InAu3Ag2 (space group Pmmn)
functional: DFT-r2SCAN
4d-projected local density of states at the Fermi level per eV per silver atom: 0.046
5d-projected local density of states at the Fermi level per eV per gold atom: 0.082
5s-projected local density of states at the Fermi level per eV per indium atom: 0.12
5p-projected local density of states at the Fermi level per eV per indium atom: 0.49

Ir4TiCa2Ge3 (space group P-4m2)
functional: DFT-r2SCAN
formation enthalpy: -0.78 eV atom⁻¹